formula; symmetry; system; functional; lattice constant a [Å]; lattice constant c [Å]; density [g/cm³]; mean distance to the nearest neighbour [Å]
Sn₂VHfS₈; No. 156; spins ferromagnetic; rVV10; 3.636; 23.14; 4.533; 2.553